Computed values

ZrPdPtAl (F-43m) by r2SCAN -> mean Bader basin volume (Zr) 12.4 Å³, mean Bader basin volume (Pd) 19.9 Å³, mean Bader basin volume (Pt) 25.2 Å³, mean Bader basin volume (Al) 8.9 Å³
LaScSi4 (#55) by r2SCAN -> states at the Fermi level 0.34 per eV per atom
GaNbV4 (#65) by r2SCAN -> field gradient Vzz (Nb) -10.8 ×10²¹ V/m², field gradient's asymmetry (Nb) 0.57, quadrupole coupling size (Nb) 83.9 MHz, highest NQR line (Nb) 13.6 MHz, field gradient Vzz (Ga) 1.21 ×10²¹ V/m², field gradient's asymmetry (Ga) 0.55
Ba2F4O3W (#9) by r2SCAN -> vibrational free energy (50 K) 51 meV/atom, vibrational free energy (100 K) 48 meV/atom, vibrational free energy (200 K) 33 meV/atom, vibrational free energy (298 K) 8 meV/atom, vibrational free energy (600 K) -105 meV/atom, vibrational free energy (1000 K) -312 meV/atom
MnN3Th2 (#71) by r2SCAN -> shear modulus 111 GPa, Young's modulus 281 GPa, Poisson ratio 0.27, density 10.8 g/cm³, hydrostatic bulk modulus 201 GPa, universal anisotropy index 0.13; vs observed: density 10.796 g/cm³ (from lattice constants)
Pm-3m TaIr3(100) on F-43m ZnTe(100) by r²SCAN+rVV10 -> shortest distance across 2.51 Å, interface dipole -0.825 eV
P42/mnm IrO2 (100) on a Fd-3m C (110) substrate by r²SCAN+rVV10 with HSE06 band edges (remark: this method failed a lab check: a barrier's change between two metals on one substrate) -> electron barrier 3.95 eV, hole barrier 1.35 eV
Cu2FO2 (#15) by r2SCAN -> log moment slope with log volume -0.56, hydrostatic bulk modulus 47.0 GPa
Ag2CaF8Zr (#47) by r2SCAN -> nearest neighbours (Zr–F) 2.07 Å, nearest neighbours (Ca–F) 2.29 Å, nearest neighbours (Ag–F) 2.40 Å
Na5Te5U (#12) by r²SCAN+rVV10 -> electron mass (along b) 2.1 m_e, electron mass (at 20° from [101]) 3.5 m_e, electron mass (at 10° from [10−1]) 12 m_e
ordered SbSe1.5S0.5 (#8) by r²SCAN+D3(BJ) -> formation energy -0.26 eV per atom
monoclinic bismuth manganite (#15), (001) face, outermost layer a half-occupied layer of O, subsurface Mn by r2SCAN -> work function 4.31 eV
AlSb/Al0.6875Ga0.3125Sb on GaSb(001) by HSE06 + SOC -> electron barrier from the first layer into the second 0.024 eV, hole barrier from the first layer into the second -0.144 eV, calculated first layer's gap 1.456 eV, calculated second layer's gap 1.335 eV
P41212 TeO2 (110) with a Pnma HfSi (001) overlayer by r²SCAN+rVV10 -> shortest distance across 1.91 Å, interface dipole -0.33 eV
AlAs3GaIn (#9) by r²SCAN+D3(BJ)-ATM -> formation energy -0.47 eV per atom
CsRbGeCl4 (I4mm) by r²SCAN+rVV10 -> field gradient Vzz (Cs) -0.21 ×10²¹ V/m², field gradient's asymmetry (Cs) 0.00, quadrupole coupling size (Cs) 0.018 MHz, highest NQR line (Cs) 0.004 MHz, field gradient Vzz (Rb) -2.13 ×10²¹ V/m², field gradient's asymmetry (Rb) 0.00